r2SCAN predicts that Au4Ta3Ti6C6 (No. 160) has a volume of the unit cell (hexagonal axes) of 755.8 Å³ and a number of formula units Z of 3.

MACE-MPA-0 (machine-learned potential) gives NbScSr2O6 (No. 87) a volume of the unit cell (20 atoms) of 271.4 Å³.

PBEsol gives AgK5Te3 (No. 189) a volume of the unit cell of 382.3 Å³ and a number of formula units Z of 1.

r²SCAN+D3(BJ) gives niobium(IV) sulfide (No. 186) a volume of the unit cell (6 atoms) of 116.9 Å³.

r2SCAN predicts that MgPbTeO6 (No. 149) has a volume of the unit cell of 106.0 Å³ and a number of atoms in the cell of 9.

r²SCAN+rVV10 predicts that elemental selenium (No. 55) (remark: doubtful: it relaxed to a cell whose proportions differ from the given one's by over 8%) has a volume of the unit cell (4 atoms) of 98.77 Å³.

r2SCAN gives Pd4TiGe3 (No. 139) a volume of the unit cell (Z = 2) of 245.9 Å³ and a volume per atom of 15.37 Å³.

r²SCAN+rVV10 gives AlHgCuTe3 (No. 21) a volume of the unit cell of 705.6 Å³, a number of formula units Z of 4 and a volume per atom of 29.40 Å³.

r2SCAN predicts that MoW4 (No. 87) has a volume of the unit cell of 158.5 Å³ and a number of atoms in the cell of 10.

r2SCAN predicts that LiPdGaCl6 (P-31c) has a volume of the unit cell of 361.0 Å³ and a number of atoms in the cell of 18.

LDA predicts that lanthanum lutetium oxide (No. 156) has a volume of the unit cell (Z = 1) of 69.48 Å³.

r2SCAN gives Fr3OI (No. 194) a volume of the unit cell of 437.4 Å³ and a number of atoms in the cell of 10.

r2SCAN gives NiCoRu6 (No. 200) a volume of the unit cell (Z = 1) of 105.7 Å³.

PBE predicts that MoWO6 (No. 38) has a volume of the unit cell of 231.8 Å³ and a number of formula units Z of 2.

PBE+D3(BJ) predicts that 1T-stannic selenide (No. 164) has a volume of the unit cell (3 atoms) of 76.71 Å³.

vdW-DF3-opt1 predicts that Cr3Si-type trimolybdenum silicide has a volume of the unit cell of 116.0 Å³ and a number of atoms in the cell of 8.

PBEsol gives Li4Ge4AsP3 (No. 160) a volume of the unit cell (hexagonal axes) of 662.7 Å³ and a number of formula units Z of 3.

r2SCAN predicts that Al4CoFe4W (No. 83) has a volume of the unit cell (Z = 1) of 117.5 Å³.

r2SCAN predicts that Ni4PtRu2Mn (No. 123) (remark: doubtful) has a volume of the unit cell of 101.3 Å³ and a number of atoms in the cell of 8.

r2SCAN predicts that Ti10In2N9 (No. 166) has a volume of the unit cell (hexagonal axes) of 694.3 Å³, a number of formula units Z of 3 and a volume per atom of 11.02 Å³.

MACE-MPA-0 (machine-learned potential) predicts that GeSi5 (No. 156) has a volume of the unit cell of 125.2 Å³ and a number of formula units Z of 1.

PBEsol gives GaLiGe (No. 186) a volume of the unit cell of 101.5 Å³, a number of atoms in the cell of 6 and a volume per atom of 16.91 Å³.

PBEsol gives ZnCaBa (No. 107) a volume of the unit cell of 203.7 Å³ and a number of atoms in the cell of 6.

rev-vdW-DF2 gives La2CI2 (No. 164) a volume of the unit cell (5 atoms) of 156.5 Å³.

PBE gives wurtzite indium monophosphide (No. 186) a volume of the unit cell of 105.9 Å³ and a number of atoms in the cell of 4.

PBEsol gives GaAl3As2P2 (Pm) a volume of the unit cell of 172.6 Å³, a number of formula units Z of 1 and a volume per atom of 21.57 Å³.

r2SCAN predicts that Mo2TaNbAs6 (Cm) has a volume of the unit cell of 369.4 Å³ and a number of formula units Z of 2.

LDA predicts that Ni2PdIrSi2 (No. 99) has a volume of the unit cell of 72.23 Å³ and a number of atoms in the cell of 6.

r²SCAN+rVV10 gives ZnBa2S3 (No. 62) a volume of the unit cell (Z = 4) of 632.6 Å³.

PBEsol predicts that ZnCaCd2Mg2Se6 (No. 8) has a volume of the unit cell of 657.4 Å³ and a number of formula units Z of 2.

SevenNet-0 (machine-learned potential) predicts that Al7P4Sb3 (R3m) has a volume of the unit cell (hexagonal axes) of 1016 Å³ and a number of formula units Z of 3.

HSE12s predicts that CaSr3F8 (No. 139) has a volume of the unit cell of 369.7 Å³ and a number of formula units Z of 2.